Calculated properties

| Compound | Symmetry | Case | Functional | Remark | Result | experiment |
|---|---|---|---|---|---|---|
| HfZr5In2 | #55 | - | r2SCAN meta-GGA | - | distance to the convex hull 3 meV per atom; cohesive energy (E_coh) 5.23 eV per atom; DOS at the Fermi level 0.71 per eV per atom; band value of the electronic specific heat coefficient 13.28 mJ/(mol K²); crystallographic density D_x 8.10 g/cm³; formation energy per atom including spin-orbit coupling -0.279 eV per atom | - |
| BaVNiP2 | #119 | +1.6% (110) biaxial strain | PBEsol+DMFT | - | Sommerfeld coefficient γ 29.695 mJ/(mol K²) | - |
| 3R-CuGaO2 | - | element: Cu | harmonic phonons in HSE06 (as a correction to r2SCAN's) | - | first phononic band gap edge ratio ω_top/ω_bottom from HSE06 (1 when there is no gap) 1.12; HSE06 zero-point energy 65.0 meV per atom; vibrational entropy at 298 K (HSE06) 81.2 J/(mol K); harmonic vibrational specific heat C_v at T = 298 K calculated with HSE06 76.8 J/(mol K); Cu phonon band center from HSE06 169 cm^-1; Cu mean force constant ⟨F⟩ from HSE06 170 N/m | standard entropy = 83.3 J/(mol K) (298 K) |
| NdCu3Al4O12 | Im-3 | - | r2SCAN+U, harmonic, at constant volume | - | phonon heat capacity at 298 K in the harmonic approximation (r2SCAN+U) 346 J/(mol K) | - |
| La4CuMn3O12 | P-1 | - | r2SCAN+U | - | distance to the convex hull 0.0 meV per atom; DOS at the Fermi level 0.07 per eV per atom; band value of the electronic specific heat coefficient 3.4 mJ/(mol K²); crystallographic density D_x 6.76 g/cm³ | - |
| NbCo4Al3 | #139 | - | PBEsol+DMFT | - | Sommerfeld coefficient γ 36.160 mJ/(mol K²) | - |
| ErCr4Al8 | #139 | - | r2SCAN meta-GGA | - | distance to the convex hull 0.0 meV per atom; DOS at the Fermi level 0.29 per eV per atom; band value of the electronic specific heat coefficient 8.8 mJ/(mol K²); crystallographic density D_x 4.69 g/cm³; μ_net without 4f moments 0.00 μB per formula unit | - |
| Ca6Al2Sb | #71 | - | r2SCAN meta-GGA | - | distance to the convex hull 96 meV per atom; cohesive energy (E_coh) 2.87 eV per atom; DOS at the Fermi level 0.64 per eV per atom; band value of the electronic specific heat coefficient 13.50 mJ/(mol K²); crystallographic density D_x 2.40 g/cm³; formation energy per atom including spin-orbit coupling -0.401 eV per atom | - |
| Sc2(SeO3)(SeO4)(TeO3) | P21/c | - | r2SCAN meta-GGA | - | heat capacity C_v at 50 K 54 J/(mol K); heat capacity C_v at 100 K 129 J/(mol K); heat capacity C_v at 200 K 225 J/(mol K); heat capacity C_v at 298 K 278 J/(mol K); heat capacity C_v at 600 K 340 J/(mol K); heat capacity C_v at 1000 K 362 J/(mol K) | - |
| ZrMoCr | #74 | - | r2SCAN meta-GGA | - | distance to the convex hull 71 meV per atom; cohesive energy (E_coh) 4.93 eV per atom; DOS at the Fermi level 0.55 per eV per atom; band value of the electronic specific heat coefficient 3.90 mJ/(mol K²); crystallographic density D_x 7.71 g/cm³ | - |
| ScCo | Pm-3m | - | r2SCAN, harmonic, at constant volume | - | harmonic heat capacity C_V at 298 K (r2SCAN) 46.2 J/(mol K) | - |
| gamma′-Ni3Ga | - | - | r2SCAN, harmonic | - | upper-to-lower edge frequency ratio of the lowest phonon band gap (r2SCAN, 1 if no gap) 1; zero-point vibrational energy (ZPVE) from the r2SCAN meta-GGA 36.3 meV per atom; r²SCAN-calculated S_vib at 298 K 114.4 J/(mol K) | - |
| C2H3N | #36 | - | r2SCAN+rVV10 | - | heat capacity C_v at 50 K 18.0 J/(mol K); heat capacity C_v at 100 K 36.6 J/(mol K); heat capacity C_v at 200 K 54.6 J/(mol K); heat capacity C_v at 298 K 65.4 J/(mol K); heat capacity C_v at 600 K 92.4 J/(mol K); heat capacity C_v at 1000 K 114.0 J/(mol K) | - |
| IrCoCuAl | - | (110) film, about 8 Å thick | PBEsol+DMFT | - | Sommerfeld coefficient γ 31.332 mJ/(mol K²) | - |
| CaCoB | #129 | - | PBEsol+DMFT | - | Sommerfeld coefficient γ 1.362 mJ/(mol K²) | - |
| NiAl5 | P-3m1 | - | PBEsol+DMFT | - | Sommerfeld coefficient γ 6.402 mJ/(mol K²) | - |
| SrCePd2Sb2 | #164 | - | r2SCAN+rVV10 | - | distance to the convex hull 0.0 meV per atom; cohesive energy (E_coh) 4.56 eV per atom; DOS at the Fermi level 0.60 per eV per atom; band value of the electronic specific heat coefficient 8.46 mJ/(mol K²); crystallographic density D_x 7.42 g/cm³; formation energy per atom including spin-orbit coupling -1.091 eV per atom | - |
| MgMoN2 | #194 | at 6 GPa | DFT (PBEsol) | - | entropy at 298.15 K 46.96 J/(mol K) | - |
| amorphous La28.8Al11.2O60 | - | - | r2SCAN+rVV10 | a learned potential made the glass | vibrational entropy at 300 K 2.84 k_B per atom; vibrational zero-point energy 59.5 meV per atom | - |
| NbNiRuCu | Pmmm | - | r2SCAN meta-GGA | - | distance to the convex hull 46 meV per atom; cohesive energy (E_coh) 5.49 eV per atom; DOS at the Fermi level 0.21 per eV per atom; band value of the electronic specific heat coefficient 1.96 mJ/(mol K²); crystallographic density D_x 9.94 g/cm³ | - |
| Ca3Ni4Zn4 | #217 | - | r2SCAN meta-GGA | - | distance to the convex hull 0.0 meV per atom; cohesive energy (E_coh) 3.06 eV per atom; DOS at the Fermi level 0.74 per eV per atom; band value of the electronic specific heat coefficient 19.1 mJ/(mol K²); crystallographic density D_x 5.20 g/cm³ | - |
| amorphous Si3Te5S2 | - | - | r2SCAN+rVV10 | a learned potential made the glass | vibrational entropy at 300 K 4.52 k_B per atom; vibrational zero-point energy 36.8 meV per atom | - |
| TlHfH2Cl8 | #12 | - | r2SCAN+rVV10 | - | distance to the convex hull 64 meV per atom; cohesive energy (E_coh) 3.34 eV per atom; DOS at the Fermi level 0.13 per eV per atom; band value of the electronic specific heat coefficient 3.7 mJ/(mol K²); crystallographic density D_x 3.74 g/cm³; formation energy per atom including spin-orbit coupling -1.313 eV per atom | - |
| ZrCo6Si6 | #191 | - | r2SCAN meta-GGA | - | distance to the convex hull 120 meV per atom; cohesive energy (E_coh) 5.23 eV per atom; DOS at the Fermi level 0.38 per eV per atom; band value of the electronic specific heat coefficient 11.8 mJ/(mol K²); crystallographic density D_x 6.65 g/cm³ | - |
| PdAl | R-3m | - | r2SCAN meta-GGA | - | direction-averaged CLTE at 300 K 12.90 ×10⁻⁶ K⁻¹; mode-averaged Grüneisen parameter at T = 300 K 2.449; C_p at 300 K 47.96 J/(mol K); entropy at 298.15 K 65.30 J/(mol K) | - |
| YMg3Ag2 | #194 | - | r2SCAN meta-GGA | - | distance to the convex hull 22 meV per atom; cohesive energy (E_coh) 2.70 eV per atom; DOS at the Fermi level 0.64 per eV per atom; band value of the electronic specific heat coefficient 9.06 mJ/(mol K²); crystallographic density D_x 4.85 g/cm³ | - |
| Nb2O3 | C2/c | (100) surface, 8.2 Å film | PBEsol+DMFT | - | Sommerfeld coefficient γ 2.355 mJ/(mol K²) | - |
| Ca7Al3N2 | #65 | - | r2SCAN meta-GGA | - | distance to the convex hull 27 meV per atom; cohesive energy (E_coh) 3.50 eV per atom; DOS at the Fermi level 0.46 per eV per atom; band value of the electronic specific heat coefficient 12.8 mJ/(mol K²); crystallographic density D_x 2.26 g/cm³ | - |
| Ti2CoRh | #123 | - | r2SCAN meta-GGA | - | distance to the convex hull 0.0 meV per atom; cohesive energy (E_coh) 5.50 eV per atom; DOS at the Fermi level 0.64 per eV per atom; band value of the electronic specific heat coefficient 6.04 mJ/(mol K²); crystallographic density D_x 7.61 g/cm³ | - |
| PdAuAgSn2 | #156 | - | PBEsol+DMFT | - | Sommerfeld coefficient γ 3.605 mJ/(mol K²) | - |
| Ni2Au3Zn4 | #12 | - | r2SCAN meta-GGA | - | distance to the convex hull 43 meV per atom; cohesive energy (E_coh) 3.01 eV per atom; DOS at the Fermi level 0.32 per eV per atom; band value of the electronic specific heat coefficient 6.75 mJ/(mol K²); crystallographic density D_x 12.65 g/cm³; formation energy per atom including spin-orbit coupling -0.195 eV per atom | - |
| Fe3Co | P21/m | - | r2SCAN meta-GGA | - | distance to the convex hull 52 meV per atom; cohesive energy (E_coh) 4.76 eV per atom; DOS at the Fermi level 0.42 per eV per atom; band value of the electronic specific heat coefficient 4.00 mJ/(mol K²); crystallographic density D_x 8.18 g/cm³ | - |